Computed values

[r2SCAN+U+rVV10] KCoInCl6 in C2: mh* (∥ b) = 5.7 m₀, hole eff. mass (2° from a) = 14 m₀
[DFT (r2SCAN)] AcBeGaO4 in I-4: effective mass of holes in the a–b plane = 1.6 m₀, hole effective mass along c = 2.5 m₀
[r2SCAN+rVV10] YIn2GaS6 in C2/c, monoclinic: hole eff. mass (2° from a) = 0.58 m₀, valence-band hole effective mass at an angle of 2° to the reciprocal axis c* = 1.2 m₀, mh* (∥ b) = 3.0 m₀
[r2SCAN+rVV10] C5H10N3O4P in P-1, triclinic: mh* (∥ b) = 4.5 m₀
[DFT (r2SCAN)] AgScSnSe3 in Cmcm, orthorhombic: mh* (∥ b) = 0.34 m₀, a-axis hole effective mass = 1.1 m₀, hole effective mass along c = 1.6 m₀
[r2SCAN+rVV10] hexagonal antiperovskite Ba3SbN: effective mass of holes in the a–b plane = 0.51 m₀, hole effective mass along c = 0.19 m₀
[r2SCAN+U+rVV10] Mo2NCl8 in P2/c, monoclinic: hole eff. mass (19° from a) = 10 m₀, valence-band hole effective mass at an angle of 19° to the reciprocal axis c* = 28 m₀, mh* (∥ b) = 47 m₀
[r2SCAN+rVV10] C10H21NO7 in P21: hole effective mass at 5° from the c axis = 2.4 m₀, hole effective mass at 5° from the normal to the bc plane = 18 m₀
[r2SCAN+rVV10] C10H6Cl4CuF2N2 in P-1, triclinic: hole eff. mass (10° from a) = 15 m₀, mh* (10° from b*) = 41 m₀
[r2SCAN+rVV10] Cs2MnVSe4 in Fddd, orthorhombic: a-axis hole effective mass = 1.2 m₀, hole effective mass along c = 44 m₀
[r2SCAN+U] Ba2CoNbO6 in I4/mmm, tetragonal: effective mass of holes in the a–b plane = 1.7 m₀, hole effective mass along c = 0.82 m₀
[r2SCAN+rVV10] CdGaF5·7H2O in P-1, triclinic: effective mass of holes in a direction inclined at 30° to [1−11] = 12 m₀, effective mass of holes in a direction inclined at 14° to [011] = 29 m₀
[r2SCAN+U] Fe3OF7 in Cc, monoclinic: mh* (∥ b) = 4.9 m₀, hole eff. mass (2° from a) = 7.2 m₀
[r2SCAN+rVV10] C9H7ClN2 in P-1: hole eff. mass (13° from a) = 2.2 m₀, valence-band hole effective mass at an angle of 14° to the reciprocal axis c* = 4.3 m₀, mh* (22° from b*) = 15 m₀
[DFT (r2SCAN)] BaY2F8 in I-42m, tetragonal: effective mass of holes in the a–b plane = 45 m₀
[r2SCAN+U+rVV10] K3MnIn3Br8 in R-3m, rhombohedral: effective mass of holes in the a–b plane = 1.3 m₀, hole effective mass along c = 8.6 m₀
[DFT (r2SCAN)] Nd5As4O12Cl3 in P2/c, monoclinic: mh* (∥ b) = 1.6 m₀, hole effective mass at 5° from the normal to the bc plane = 8.2 m₀, hole effective mass at 5° from the c axis = 26 m₀
[r2SCAN+rVV10] Tl2TeOF4 in Cmcm, orthorhombic: hole effective mass along c = 0.85 m₀, a-axis hole effective mass = 1.6 m₀, mh* (∥ b) = 24 m₀
[DFT (r2SCAN)] Cm2ReO5 in I4/m, tetragonal: effective mass of holes in the a–b plane = 12 m₀, hole effective mass along c = 1.9 m₀
[DFT (r2SCAN)] double perovskite LiSr2ReO6 in I4/m, tetragonal: effective mass of holes in the a–b plane = 3.9 m₀, hole effective mass along c = 2.0 m₀
[r2SCAN+rVV10] Rb4Cu2SbP in Amm2, orthorhombic: a-axis hole effective mass = 1.5 m₀, hole effective mass along c = 1.5 m₀, mh* (∥ b) = 4.3 m₀
[r2SCAN+rVV10] K2Cr2AsSe6 in C2/m, monoclinic: mh* (∥ b) = 0.65 m₀, a-axis hole effective mass = 0.72 m₀, hole effective mass mh* normal to the (001) plane = 8.9 m₀
[r2SCAN+U] Sr3MnO5 in I4/mcm, tetragonal: effective mass of holes in the a–b plane = 6.7 m₀, hole effective mass along c = 1.9 m₀
[r2SCAN+rVV10] C6H11Cl13N2Zn6 in C2, monoclinic: hole eff. mass (5° from a) = 24 m₀
[DFT (r2SCAN)] Ca4SiN4 in P21/c: hole effective mass at 13° from the c axis = 3.2 m₀, hole effective mass at 13° from the normal to the bc plane = 8.2 m₀, mh* (∥ b) = 8.9 m₀
[r2SCAN+U] CoNpF6 in C2/m, monoclinic: hole effective mass along a* = 28 m₀
[DFT (r2SCAN)] K4YPu3O12 in I4/mmm, tetragonal: effective mass of holes in the a–b plane = 8.9 m₀, hole effective mass along c = 1.9 m₀
[r2SCAN+rVV10] Li2USn3Se6 in C2/m, monoclinic: hole effective mass at 4° from the c axis = 0.32 m₀, hole effective mass at 4° from the normal to the bc plane = 0.48 m₀, mh* (∥ b) = 0.73 m₀
[r2SCAN+U] Sr2Co(PO4)2 in P21/c, monoclinic: hole effective mass along c = 25 m₀
[DFT (r2SCAN)] AgCrO3F in C2/m, monoclinic: mh* (∥ b) = 1.9 m₀, a-axis hole effective mass = 4.3 m₀, hole effective mass mh* normal to the (001) plane = 25 m₀
[r2SCAN+rVV10] KAuTe2 in P4/mbm, tetragonal: effective mass of holes in the a–b plane = 0.74 m₀
[r2SCAN+rVV10] Ca3HoSb3 in Cc: valence-band hole effective mass at an angle of 5° to the reciprocal axis c* = 0.31 m₀, effective mass of holes in the plane normal to that direction = 0.28 m₀